Calculated properties

Compound, Symmetry, Case, Functional, Remark, Result
LaBiO4, "I41/a, #88", -, r2SCAN+D3(BJ), -, E_form -2.2 eV per atom
MgHg2S3, "Imm2, #44", temp. 300 K, r2SCAN+rVV10, -, frequency ω at which the normalized cumulative κL reaches 50% 73 cm⁻¹; frequency ω at which the normalized cumulative κL reaches 90% 153 cm⁻¹
Rb2NaInCl4, "P2/m, #10", lattice fixed to that of Rb2NaInBr4, HSE06+BSE, -, ground-state direct-exciton binding energy 0.934 eV; EX (lowest bright state) 3.348 eV; RI at 589 nm (incl. excitons) 1.965
Cr3NbHf2N6, "P3m1, #156", at 2.5 GPa, PBEsol+DMFT, -, highest long-lived on-site d-electron moment in the paramagnetic (PM) phase 2.450 Bohr magnetons; highest instantaneous on-site magnetic moment of the d electrons 2.782 Bohr magnetons
SbRuO3, "R3c, #161", lattice fixed to that of SbCrO3, DFT (LDA), -, "near-Fermi-level density of states (DOS, window half-width ≈ 0.4 eV) 0.562 states/eV per atom"
Ba3Ta2Nb4Si4O26, Cm, -, DFT-r2SCAN, -, E_form -3.1 eV per atom
Sc10RuAl3, "P63/mmc, #194", -, DFT-r2SCAN, -, Sc 3d PDOS at EF (states/eV/Sc atom) 0.78; Ru 4d PDOS at EF (states/eV/Ru atom) 0.11; Al 3p PDOS at EF (states/eV/Al atom) 0.30
Ca2Ni7InP3, "I-4m2, #119", -, DFT-r2SCAN, -, nearest-neighbour Ni–P distance 2.18 Å; nearest-neighbour Ni–In distance 2.60 Å; shortest Ni–Ni distance 2.60 Å; nearest-neighbour Ca–P distance 2.87 Å
CaIr3Ge7, "R-3c, #167", -, DFT-r2SCAN, -, principal EFG component Vzz at the Ca site 1.35 ×10²¹ V/m²; EFG asymmetry (Ca) 0.00; magnitude of the Ca quadrupole coupling constant 1.33 MHz; highest NQR transition frequency for Ca 0.285 MHz
CdMn2UO6, "R3, #146", -, r2SCAN+U, -, bulk modulus B 129 GPa
LiGeBiTe3, P3m1, -, DFT-PBEsol, -, cell volume per atom 28 A^3/atom
CaLaMgGa, "F-43m, #216", -, DFT-r2SCAN, -, average Bader charge of Ca 1.27 e; average Bader charge of La 0.93 e; average Bader charge of Mg -0.33 e; average Bader charge of Ga -1.87 e
CaMg2/β-Ga2O3 (001) interface, -, -, r2SCAN with HSE06 band edges, this method failed its lab check, Ec − EF at the interface -0.11 eV; EF − Ev at the interface 4.30 eV
ordered PtHg0.25Zn0.75, "P4/mmm, #123", -, DFT-r2SCAN, -, E_form -0.5 eV per atom
Cr3Ni5, "Cmmm, #65", -, revTPSS, doubtful, net magnetic moment μ 0.3 μB/atom
In3NAsSb, "Cm, #8", "Cm-ordered, unlike-pair fraction 67%", HSEsol, -, "near-Fermi-level density of states (DOS, window half-width ≈ 0.4 eV) 0.146 states/eV per atom"